Computed values

Crystal	Symmetry	Method	E_form [eV/atom]
MgTi3O4	#62	r2SCAN+U	-2.68